Simulation summary

[PBEsol] low-temperature monoclinic BiBaO3 (P21/c, #14): cell volume V = 327.8 Å³, number of formula units Z = 4
[r2SCAN+U+rVV10] FeNiRb2Cl6 (P4/mmm, #123): cell volume V (10 atoms) = 234.2 Å³
[PBEsol] AlGa2B2Sb5 (R3m, #160): cell volume V (hexagonal axes) = 725.6 Å³, number of atoms in the cell = 30, volume per atom = 24.19 Å³
[PBEsol] MnCu2AgSe4 (Aem2, #39): cell volume V = 675.3 Å³, number of atoms in the cell = 32, volume per atom = 21.10 Å³
[r2SCAN] PdCaSi2 (Cmcm, #63): cell volume V = 296.5 Å³, number of formula units Z = 4, volume per atom = 18.53 Å³
[HISS] Al3Co3Ru3Zr2Hf (Imm2, #44): cell volume V = 340.8 Å³, number of atoms in the cell = 24
[PBE] Li3Si (Cm, #8): cell volume V (Z = 6) = 382.6 Å³
[r2SCAN] In2ZnAg2S5 (I-42d, #122): cell volume V = 1880 Å³, number of formula units Z = 8
[SOGGA] Ni3PdZr3As4 (Pm, #6): cell volume V = 176.7 Å³, number of formula units Z = 1
[N12] SnHgAg2Se3Te (Cm, #8): cell volume V = 468.1 Å³, number of formula units Z = 2
[r2SCAN] Al4CuNiSr2 (Amm2, #38): cell volume V (Z = 2) = 340.0 Å³
[r2SCAN] ZnPt6Ni5 (Immm, #71): cell volume V = 319.2 Å³, number of atoms in the cell = 24
[PBE+D3(BJ)] GaS (P63mc, #186): cell volume V (Z = 8) = 347.9 Å³
[PBEsol] PbTiZrO2 (Cmcm, #63) (remark: doubtful): cell volume V (Z = 4) = 303.2 Å³, volume per atom = 15.16 Å³
[r2SCAN-L] monoclinic wolframite NbScO4: cell volume V (Z = 2) = 140.3 Å³
[PET-OMAD-S (machine-learned potential)] Hf4TeS (Amm2): cell volume V = 1005 Å³, number of formula units Z = 8
[r2SCAN] Pt6PdNi5 (Immm, #71): cell volume V (24 atoms) = 323.5 Å³
[r2SCAN] GeC (P42/mnm): cell volume V (Z = 4) = 100.2 Å³, volume per atom = 12.53 Å³
[PBEsol] Nd10OSe14 (I41/acd): cell volume V = 4932 Å³, number of atoms in the cell = 200
[r2SCAN+rVV10] NiBi2SiS6 (P-1, #2): cell volume V = 483.0 Å³, number of formula units Z = 2, volume per atom = 24.15 Å³
[r2SCAN] Pd2Be (I4/mmm, #139): cell volume V = 74.23 Å³, number of formula units Z = 2
[r2SCAN+rVV10] Cs2GeBrCl3 (Aem2): cell volume V = 978.6 Å³, number of atoms in the cell = 28
[PET-OMAD-S (machine-learned potential)] TlAsTe2 (R3m, #160): cell volume V (hexagonal axes) = 353.8 Å³, number of formula units Z = 3
[MACE-MPA-0+D3(BJ) (machine-learned potential)] AlSb (F-43m): cell volume V = 231.4 Å³, number of formula units Z = 4
[r2SCAN] Mo3VMgN6 (P6322, #182): cell volume V (22 atoms) = 221.1 Å³
[OFR2] AlNiCoTi (Pmmm, #47): cell volume V (4 atoms) = 48.73 Å³
[r2SCAN] TaAcO4 (Cmc21, #36): cell volume V = 341.5 Å³, number of formula units Z = 4
[r2SCAN] Ag5Pt3 (Cmmm, #65): cell volume V (16 atoms) = 262.9 Å³
[r2SCAN] CdMg2Te2Se (Cmc21, #36): cell volume V (24 atoms) = 763.3 Å³
[HSE06] BiAl6Ba2Sb (Amm2, #38): cell volume V = 526.0 Å³, number of atoms in the cell = 20
[LDA] rock salt RbCl (Fm-3m, #225): cell volume V (8 atoms) = 260.0 Å³
[AM05] half-Heusler AlLiGe: cell volume V = 214.7 Å³, number of atoms in the cell = 12